DFT results

| Compound | Space group | Case | Method | Remark | Calculated band gap Eg [eV] |
|---|---|---|---|---|---|
| Bi4MnFe3O12 | P1, #1 | - | DFT-HSE06 | - | 2.64 |
| KYCuSe3 | P2_1/m, #11 | - | DFT-HSE06 | - | 0.00 |
| CuNbTe2 | P2_1/m, #11 | - | DFT-r2SCAN | - | 0.00 |
| In3AlP2Sb2 | Cmm2, #35 | keeping the In3AlP2As2 lattice | DFT-r2SCAN | - | 0.82 |
| Ta2RuAl3 | P63/mmc | - | HSEsol+SOC | - | 0.00 |
| ZrTiNSe | P-6m2, #187 | - | DFT-HSE06 | - | 0.00 |
| BeInAlSe4 | I-4 | - | mTASK | - | 3.03 |
| Ta6W5Ru | Immm, #71 | - | HISS | - | 0.00 |
| Sr9Sn3O2 | P-3m1, #164 | - | HSE06 with spin-orbit coupling | - | 0.22 |
| RbGdCdSe3 | Cmcm | - | DFT-HSE06 | - | 3.00 |
| LaInPo2 | Amm2, #38 | - | DFT-HSE06 | - | 0.36 |
| Ti2N2O | Cmc2_1, #36 | - | DFT (LDA) | - | 2.14 |
| GeCl | R-3m, #166 | - | DFT-HSE06 | - | 1.00 |
| TlVN2 | Fd-3m, #227 | - | B3LYP | - | 1.62 |
| SrScNi2Ga2 | P-3m1, #164 | keeping the SrScPt2Ga2 lattice | DFT-HSE06 | - | 0.00 |
| ullmannite-type BiIrSe | - | - | DD-r2SCANH with spin-orbit coupling | - | 0.83 |
| Pd8TeS | P-4, #81 | - | optB88-vdW | - | 0.00 |
| HfRuGe | P-62m | - | DFT-r2SCAN | - | 0.00 |
| RbSnInCl6(11-20) slab | P312, #149 | 14.1 Å thick | optB88-vdW | - | 3.02 |
| RbK2NaBr4 | P2/m | -1.5% biaxial strain in the (001) plane | HSE03 | - | 5.11 |
| Pd3PtSe8 | R-3, #148 | - | DFT-r2SCAN | - | 0.00 |
| FeO | Cmc2_1, #36 | keeping the MnO lattice | DFT-HSE06 | doubtful: it relaxed to a cell whose proportions differ from the given one's by over 8% | 1.17 |
| Y3Mg9Rh2 | Immm, #71 | - | DFT-r2SCAN | - | 0.00 |
| (Fe0.875In0.125)2O3 | R-3c, #167 | chemically disordered alloy | DFT-HSE06 | - | 3.41 |